{"formula": "Ca2MnAs2", "sg": "Cmc21", "xc": "r2SCAN", "specific heat at constant volume at 298 K [J/g·K]": 0.415}